DFT results

According to r²SCAN+rVV10, FrK₂Cu₃P₂ (R-3m, rhombohedral) has an E above hull of 0.0 meV atom⁻¹, a ρ of 4.71 g cm⁻³ and an E_form (SOC) of -0.398 eV/atom.

According to r²SCAN+rVV10, Tl₂Pb₂Te₃ (C2/m, monoclinic) has an E above hull of 66 meV atom⁻¹, an E_coh of 3.00 eV/atom, a ρ of 8.12 g cm⁻³ and an E_form (SOC) of -0.299 eV/atom.

When ZrI4 (cubic, Pa-3) is measured, the formation enthalpy is -488.7 kJ/mol (298 K). When ZrI4 (phase not stated) is measured, the cohesive energy is 3.13 eV per atom (heats of formation) and the density is 4.793 g/cm³. According to r²SCAN+rVV10, ZrI₄ (C2/c, monoclinic) has an E above hull of 0.0 meV atom⁻¹, an E_coh of 3.42 eV/atom, a ρ of 4.88 g cm⁻³ and an E_form (SOC) of -1.045 eV/atom.

At the r²SCAN+rVV10 level, Sn₂GeS₄ (P2₁/c, monoclinic) shows an E above hull of 22 meV atom⁻¹, an E_coh of 3.78 eV/atom, a ρ of 4.17 g cm⁻³ and an E_form (SOC) of -0.444 eV/atom.

At the r²SCAN+U level, Bi₂Fe₂Al₂O₉ (Pbam, orthorhombic) shows an E above hull of 19 meV atom⁻¹, a ρ of 6.20 g cm⁻³ and an E_form (SOC) of -2.094 eV/atom.

According to DFT-r2SCAN, BaCu(SeO₃)₂ (P2₁/c, monoclinic) has an E above hull of 6 meV atom⁻¹, an E_coh of 4.24 eV/atom and a ρ of 4.83 g cm⁻³.

At the r²SCAN+rVV10 level, Pb₅InBr₁₁ (C2/m, monoclinic) shows an E above hull of 82 meV atom⁻¹, an E_coh of 2.97 eV/atom, a ρ of 5.97 g cm⁻³ and an E_form (SOC) of -0.856 eV/atom.

At the r²SCAN+U level, Cs₂CuAuF₈ (Immm, orthorhombic) shows an E above hull of 35 meV atom⁻¹, a ρ of 5.26 g cm⁻³ and an E_form (SOC) of -2.052 eV/atom.

At the r²SCAN+rVV10 level, LuOI (P4/nmm) shows an E above hull of 0.0 meV atom⁻¹, an E_coh of 5.92 eV/atom, a ρ of 7.81 g cm⁻³ and an E_form (SOC) of -2.938 eV/atom.

At the r²SCAN+rVV10 level, AgHg₂InS₄ (I-42m, tetragonal) shows an E above hull of 23 meV atom⁻¹, an E_coh of 2.83 eV/atom, a ρ of 6.27 g cm⁻³ and an E_form (SOC) of -0.380 eV/atom.

According to r²SCAN+rVV10, Rb₃CmP₂S₈ (P2₁, monoclinic) has an E above hull of 0.0 meV atom⁻¹, an E_coh of 3.98 eV/atom, a ρ of 3.69 g cm⁻³, a net magnetic moment of 7 μB per formula unit and an E_form (SOC) of -1.240 eV/atom.

At the DFT-r2SCAN level, Li₂CuPdF₆ (P1, triclinic) shows an E above hull of 29 meV atom⁻¹, an E_coh of 3.86 eV/atom and a ρ of 4.46 g cm⁻³.